DFT results

When Ba2O6PtTi [Fm-3m] is calculated with r2SCAN, the energy of the next band above the CBM at the same k-point, relative to the CBM is 0.00 eV, the smallest energy separation to the next band among states near the valence band maximum is 0.00 eV, the hole effective mass in the lightest direction is 2.53 m₀, the mh* along the heaviest direction is 2.53 m₀, the energy separation between the VBM and the opposite-spin valence band edge is 0.00 eV and the energy separation between the highest and second-highest valence bands at the VBM k-point is 0.00 eV.